Calculated properties

Calculations on Sr2Lu2Cu2Se3S3 in Cm (+1.5% strain applied along the [010] axis) with r2SCAN yield a longest distance from Lu to its first shell of neighbours of 3.352 Å and a mean transverse strain of -0.360 %.

With r2SCAN, we obtain for Hf2TiPtN in P4/mmm a Neel temperature of 49 K, a mean field temperature of 67 K and a magnon bandwidth of 180 meV.

With r2SCAN+rVV10, we obtain for La3YS6 in R-3 a hole mass (in the ab plane) of 1.7 m_e and a hole mass (along c) of 5.9 m_e.

Calculations on SrFeIO6 in P312 with r2SCAN yield a distance to the next valence band of its spin of 0.08 eV.

Calculations on Ta8CoSi3 in P4/nnc with r2SCAN yield a shear modulus of 130 GPa and a Young's modulus of 328 GPa.

Calculations on BaLaBi2S6 in P21/c with r2SCAN+rVV10 shifted to the HSE06 gap yield a calculated onset above band gap of 0.61 eV, an onset of direct absorption at 10 per μm of 2.75 eV, a direct absorption at 589 nm of 2.7 per μm and an efficiency of an ideal solar cell 0.5 μm thick by direct absorption of 14.4 %.

Calculations on RbFeZrSe3 in P21/m with r2SCAN+rVV10 yield a formation energy of -1.3 eV/atom.

Calculations on K3Ag2O4 in Cmcm with r2SCAN yield an electron density of states mass of 6.7 m_e, an effective density of conduction states at 300 K of 4.3e+20 per cm³, a distance to the next conduction band of its spin of 0.00 eV, a hole mass of 9.1 m_e, a hole density of states mass of 16 m_e and an effective density of valence states at 300 K of 1.6e+21 per cm³.